DFT results

compound; space group; theory; result
C5 Fe1 O5; C2/c; rVV10; "unit-cell volume 666.7 Å³; number of atoms in the cell 44"
Au4CuIn; Cmmm; DFT-PBEsol; "conventional cell volume 201.7 Å³; number of formula units Z 2"
Ag4 Al1 Au4; Cm; PET-OMAD-S (machine-learned potential); "cell volume 297.9 Å³; number of atoms in the cell 18"
Ti3SnC2 MAX phase; -; DFT-r2SCAN; "unit-cell volume 159.2 Å³; number of atoms in the cell 12; volume per atom 13.27 Å³"
Mo2 Nb1 Pt2 Si6; Cm; PET-OMAD-S (machine-learned potential); "cell volume 313.1 Å³; number of formula units Z 2"
O7 Sr2 Ta2; C2/m; MACE-MPA-0 (machine-learned potential); "cell volume 403.3 Å³; number of atoms in the cell 22"
N1 O1 Zr3; R-3; DFT-r2SCAN; "cell volume V (hexagonal axes, Z = 6) 432.6 Å³; volume per atom 14.42 Å³"
Mo1 S1 Te1; R3m; PET-MAD-S 1.6+D3(BJ) (machine-learned potential); "unit-cell volume (hexagonal axes) 189.1 Å³; number of atoms in the cell 9"
La1 S3 Sb1; P21/m; r2SCANh; "unit cell volume 247.9 Å³; number of formula units Z 2; volume per atom 24.79 Å³"
Ag1 Rh1 Te4; P2/m; DFT-r2SCAN; unit cell volume (6 atoms) 162.8 Å³
Au1 Cu2 La1; R3m; DFT-r2SCAN; unit cell volume (hexagonal axes, 12 atoms) 242.9 Å³
cubic PbZrO3; Pm-3m; DFT-PBE; "cell volume 74.16 Å³; number of atoms in the cell 5"